Computed values

| formula | symmetry | functional | highest hole effective mass in any crystal direction [m0] | energy separation between the highest and second-highest valence bands at the VBM k-point [eV] | minimum energy spacing between the highest and second-highest valence bands near the band edge [eV] | magnitude of the exchange splitting of the valence band edge [eV] |
|---|---|---|---|---|---|---|
| ScInSe2 | R-3m | r2SCAN+rVV10 | 0.42 | 1.61 | 1.51 | 0.00 |